First-principles data

Formula & Space group & System & measured & Theory & Result \\
\hline
Cu3(AsO4)2 & P-1 & - & Cu3(AsO4)2 (monoclinic, P21/c): density = 5.16 g/cm³ & r2SCAN & density 5.04 g/cm³; energy above competing phases -19 meV/atom; cohesive energy 4.17 eV/atom \\
LuScGaN$_{3}$ & I4mm & - & - & PBEsol & hole mass (harmonic mean over directions) 0.335 m_e \\
Cs$_{2}$BaCdF$_{6}$ & Fm$\bar{3}$m & treated as non-magnetic & - & r2SCAN & bulk modulus 48 GPa \\
KTaO$_{3}$ & Pm$\bar{3}$m & (001) biaxial strain, ε = -2% & - & PET-OMAD-S+D3(BJ) (machine-learned potential) & energy relative to the unstrained cell 16.75 meV/atom; mean in-plane stress, positive in tension -11.33 GPa \\